According to DFT (r2SCAN), Ti2GeC MAX phase (space group P63/mmc) has a magnetic moment of 0.00 μB/atom.
At the optB86b-vdW level, Ag8CuSn3 (space group P3m1) (at 0.5 GPa) (remark: doubtful) shows a density of states within about 0.4 eV of the Fermi level of 0.362 states/eV per atom.
According to Boltzmann equation in r2SCAN, Na7BiMg2HgTeO12 (space group P2) (temperature: 300) has a mean lattice thermal conductivity in r2SCAN at 300 K of 2.27 W/(m K), a mean width of the phonons, as a share of their frequency, in r2SCAN at 300 K of 2.9 % and a share of the lattice thermal conductivity that is tunnelling between modes at 300 K by the Boltzmann equation in r2SCAN of 18.51 %.
According to DFT (r2SCAN), ordered Mg₀.₂₅Zn₀.₅Cd₀.₂₅Te (space group Pm) has a volume of 31.5 Å³/atom.
According to DFT (r2SCAN), La2IrPdAs2O2 (space group P-4m2) has a shear modulus of 35.2 GPa, a Young's modulus of 93.9 GPa, a Poisson ratio of 0.33, a density of 8.48 g/cm³, a hydrostatic bulk modulus of 92.2 GPa and a universal anisotropy index of 0.66.
At the DFT (r2SCAN) level, the Ce-Ni-Ga compound Ce₃Ni₆Ga₅ (space group Immm) shows a density of 8.26 g/cm³, an energy above competing phases of 10 meV/atom, a cohesive energy of 4.41 eV/atom and a states at Fermi level of 0.84 per eV per atom.
According to r2SCAN+rVV10, Ag₂CdSiTe₂Se₂ (space group Fmm2) (at 300 kelvin) has a median free path (heat carriers) of 4.3 nm, a median speed (heat carriers) of 1.2 km/s and a median lifetime (heat carriers) of 3.5 ps.
At the DFT (r2SCAN) level, the Rh-Pt-Ga compound RhPt₆Ga (space group Fmmm) shows an electrons per atom (filled shells, Rh 4d) of 8.2, a band centre from the Fermi level (filled shells, Rh 4d) of -2.69 eV, an electrons per atom (filled shells, Pt 5d) of 8.9, a band centre from the Fermi level (filled shells, Pt 5d) of -3.48 eV, an electrons per atom (filled shells, Ga 4s) of 1.2 and a band centre from the Fermi level (filled shells, Ga 4s) of -7.72 eV.